Calculated properties

Formula & Space group & Method & Density [g/cm³] & Energy above competing phases [meV/atom] & Cohesive energy [eV/atom] & expt. \\
\hline
tetragonal Bi2PdRuTh2 & P-4m2 & r²SCAN+rVV10 & 11.53 & 17 & 5.58 & - \\
monoclinic Li2GeO3 & Cc & r2SCAN & 3.56 & 15 & 4.71 & Li2GeO3 (Cmc21): density 3.53 g/cm³ (294 K) \\